Simulation summary

Cu2SnSeS2 (Cmc21, orthorhombic)
functional: r2SCAN + SOC
remark: The undoped crystal's own electrons and holes change the coefficient by 10 μV/K or more up to 10¹⁹ per cm³ at 300 K, up to 10²⁰ at 600 K and up to 10²⁰ at 900 K, and the second set's often at heavier doping and lower temperature too. Those values, of which some even have their sign reversed, hang on the gap, and on giving electrons and holes the same relaxation time. r2SCAN usually makes a gap too narrow. HSE06 gives these bands a gap of 0.60 eV
Seebeck coefficient Sc of the undoped material at 300 K: -63 uV/K
Seebeck coefficient Sc of the undoped material at 600 K: -43 uV/K
Seebeck coefficient Sc of the undoped material at 900 K: -17 uV/K

Nb(S2)(P2S6) (Cmce)
functional: r2SCAN + SOC
remark: The undoped crystal's own electrons and holes change the coefficient by 10 μV/K or more up to 10¹⁸ per cm³ at 900 K, and the second set's often at heavier doping and lower temperature too. Those values hang on the gap, and on giving electrons and holes the same relaxation time. r2SCAN usually makes a gap too narrow. HSE06 gives these bands a gap of 2.25 eV; The holes are so heavy that they may hop rather than move in bands, which the calculation assumes
undoped thermopower at 900 K with ∇T along b: -891 uV/K
Seebeck coefficient Sc of the undoped material at 900 K: -900 uV/K

BaNi2P4 (Immm, orthorhombic)
functional: r2SCAN + SOC
remark: The undoped crystal's own electrons and holes change the coefficient by 10 μV/K or more up to 10²¹ per cm³ at 300 K, up to 10²¹ at 600 K and up to 10²¹ at 900 K, and the second set's often at heavier doping and lower temperature too. Those values hang on the overlap, and on giving electrons and holes the same relaxation time. r2SCAN can close a real gap. HSE06 gives these bands no gap
Seebeck coefficient Sc of the undoped material at 300 K: 10 uV/K
Seebeck coefficient Sc of the undoped material at 600 K: 20 uV/K
Seebeck coefficient Sc of the undoped material at 900 K: 27 uV/K

K4P3 (Cmcm, orthorhombic)
functional: r2SCAN + SOC
remark: The undoped crystal's own electrons and holes change the coefficient by 10 μV/K or more up to 10²¹ per cm³ at 300 K, up to 10²¹ at 600 K and up to 10²¹ at 900 K, and the second set's often at heavier doping and lower temperature too. Those values, of which some even have their sign reversed, hang on the overlap, and on giving electrons and holes the same relaxation time. r2SCAN can close a real gap. HSE06 gives these bands no gap
thermopower S (undoped, T = 900 K): 3 uV/K

CaAs (P-62m, hexagonal)
functional: HSE06 + SOC
thermopower S (undoped, T = 300 K): -314 uV/K
thermopower S (undoped, T = 600 K): -229 uV/K
thermopower S (undoped, T = 900 K): -200 uV/K

YIrGe2 (Immm)
functional: r2SCAN + SOC
remark: The undoped crystal's own electrons and holes change the coefficient by 10 μV/K or more up to 10²¹ per cm³ at 300 K, up to 10²¹ at 600 K and up to 10²¹ at 900 K, and the second set's often at heavier doping and lower temperature too. Those values, of which some even have their sign reversed, hang on the overlap, and on giving electrons and holes the same relaxation time. HSE06 gives these bands no gap
thermopower S (undoped, T = 300 K): -5 uV/K
thermopower S (undoped, T = 600 K): -10 uV/K
thermopower S (undoped, T = 900 K): -11 uV/K

Hf2ZrPt4Sb4 (I-42m, tetragonal)
functional: r2SCAN + SOC
remark: The undoped crystal's own electrons and holes change the coefficient by 10 μV/K or more up to 10¹⁸ per cm³ at 900 K, and the second set's often at heavier doping and lower temperature too. Those values hang on the gap, and on giving electrons and holes the same relaxation time. HSE06 gives these bands a gap of 1.33 eV
intrinsic a-axis thermopower at 600 K: 134 uV/K
intrinsic a-axis thermopower at 900 K: 50 uV/K
Seebeck coefficient Sc of the undoped material at 600 K: -26 uV/K
Seebeck coefficient Sc of the undoped material at 900 K: -53 uV/K

CdIn2Se4 (I-42m, tetragonal)
functional: r2SCAN + SOC
thermopower S (undoped, T = 600 K): -679 uV/K
thermopower S (undoped, T = 900 K): -449 uV/K

Y6PdBr10 (P-1)
functional: r2SCAN + SOC
remark: The undoped crystal's own electrons and holes change the coefficient by 10 μV/K or more up to 10¹⁹ per cm³ at 600 K and up to 10²⁰ at 900 K, and the second set's often at heavier doping and lower temperature too. Those values, of which some even have their sign reversed, hang on the gap, and on giving electrons and holes the same relaxation time. r2SCAN usually makes a gap too narrow. HSE06 gives these bands a gap of 0.72 eV
undoped Seebeck coefficient along the best-conducting direction at 300 K: -393 uV/K
undoped Seebeck coefficient along the best-conducting direction at 600 K: -228 uV/K
undoped Seebeck coefficient along the best-conducting direction at 900 K: -225 uV/K
undoped Seebeck coefficient along the second-best conducting direction at 300 K: -148 uV/K
undoped Seebeck coefficient along the second-best conducting direction at 600 K: -221 uV/K
undoped Seebeck coefficient along the second-best conducting direction at 900 K: -210 uV/K

In2SnSe (I-42d)
functional: r2SCAN + SOC
remark: The undoped crystal's own electrons and holes change the coefficient by 10 μV/K or more up to 10¹⁹ per cm³ at 300 K, up to 10²⁰ at 600 K and up to 10²⁰ at 900 K, and the second set's often at heavier doping and lower temperature too. Those values, of which some even have their sign reversed, hang on the gap, and on giving electrons and holes the same relaxation time. r2SCAN can close a real gap
intrinsic a-axis thermopower at 300 K: -59 uV/K
intrinsic a-axis thermopower at 600 K: -65 uV/K
intrinsic a-axis thermopower at 900 K: -70 uV/K
Seebeck coefficient Sc of the undoped material at 300 K: -56 uV/K
Seebeck coefficient Sc of the undoped material at 600 K: -57 uV/K
Seebeck coefficient Sc of the undoped material at 900 K: -59 uV/K

CaAuP (P63/mmc)
functional: r2SCAN + SOC
remark: The undoped crystal's own electrons and holes change the coefficient by 10 μV/K or more up to 10²⁰ per cm³ at 300 K, up to 10²⁰ at 600 K and up to 10²⁰ at 900 K, and the second set's often at heavier doping and lower temperature too. Those values, of which some even have their sign reversed, hang on the overlap, and on giving electrons and holes the same relaxation time. r2SCAN can close a real gap
intrinsic a-axis thermopower at 300 K: 2 uV/K
intrinsic a-axis thermopower at 600 K: -16 uV/K
intrinsic a-axis thermopower at 900 K: -17 uV/K
Seebeck coefficient Sc of the undoped material at 300 K: -98 uV/K
Seebeck coefficient Sc of the undoped material at 600 K: -158 uV/K
Seebeck coefficient Sc of the undoped material at 900 K: -193 uV/K

SrCu2O4 (I41/a, tetragonal)
functional: r2SCAN + SOC
remark: The undoped crystal's own electrons and holes change the coefficient by 10 μV/K or more up to 10¹⁸ per cm³ at 600 K and up to 10¹⁹ at 900 K, and the second set's often at heavier doping and lower temperature too. Those values, of which some even have their sign reversed, hang on the gap, and on giving electrons and holes the same relaxation time. r2SCAN usually makes a gap too narrow. HSE06 gives these bands a gap of 2.30 eV; The holes are so heavy that they may hop rather than move in bands, which the calculation assumes
intrinsic a-axis thermopower at 600 K: -291 uV/K
intrinsic a-axis thermopower at 900 K: -149 uV/K
Seebeck coefficient Sc of the undoped material at 600 K: -221 uV/K
Seebeck coefficient Sc of the undoped material at 900 K: -129 uV/K

Ta2FePtSn2 (I-42d, tetragonal)
functional: r2SCAN + SOC
remark: The undoped crystal's own electrons and holes change the coefficient by 10 μV/K or more up to 10¹⁹ per cm³ at 900 K, and the second set's often at heavier doping and lower temperature too. Those values hang on the gap, and on giving electrons and holes the same relaxation time. HSE06 gives these bands a gap of 1.33 eV
intrinsic a-axis thermopower at 600 K: -288 uV/K
intrinsic a-axis thermopower at 900 K: -126 uV/K
Seebeck coefficient Sc of the undoped material at 600 K: -807 uV/K
Seebeck coefficient Sc of the undoped material at 900 K: -535 uV/K

Li2CdSn (F-43m)
functional: r2SCAN + SOC
remark: The undoped crystal's own electrons and holes change the coefficient by 10 μV/K or more up to 10²⁰ per cm³ at 300 K, up to 10²⁰ at 600 K and up to 10²⁰ at 900 K, and the second set's often at heavier doping and lower temperature too. Those values hang on the overlap, and on giving electrons and holes the same relaxation time. r2SCAN can close a real gap. HSE06 gives these bands no gap
thermopower S (undoped, T = 300 K): 23 uV/K
thermopower S (undoped, T = 600 K): 33 uV/K
thermopower S (undoped, T = 900 K): 27 uV/K

ordered Hg0.25Cd0.75Te (I-42m, tetragonal)
functional: r2SCAN + SOC
remark: The undoped crystal's own electrons and holes change the coefficient by 10 μV/K or more up to 10¹⁸ per cm³ at 600 K and up to 10¹⁹ at 900 K, and the second set's often at heavier doping and lower temperature too. Those values hang on the gap, and on giving electrons and holes the same relaxation time. r2SCAN usually makes a gap too narrow. HSE06 gives these bands a gap of 0.87 eV
thermopower S (undoped, T = 300 K): -679 uV/K
thermopower S (undoped, T = 600 K): -324 uV/K
thermopower S (undoped, T = 900 K): -211 uV/K

rucklidgeite (PbBi2Te4) (R-3m)
functional: HSE06 + SOC
intrinsic a-axis thermopower at 300 K: -63 uV/K
intrinsic a-axis thermopower at 600 K: 4 uV/K
Seebeck coefficient Sc of the undoped material at 300 K: 281 uV/K
Seebeck coefficient Sc of the undoped material at 600 K: 310 uV/K
Seebeck coefficient Sc of the undoped material at 900 K: 272 uV/K